DFT results

[r2SCAN+rVV10] amorphous Al61Zr32Nb7 oxide (remark: a learned potential made the glass): electronic dielectric constant = 3.68, static dielectric constant = 14.5
[r2SCAN+rVV10] amorphous hafnium lanthanum silicon oxynitride (La/(Hf+La+Si) = 0.39, Si/(Hf+La+Si) = 0.11, N/(N+O) = 0.13) (remark: a learned potential made the glass): electronic dielectric constant = 4.38, static dielectric constant = 20.6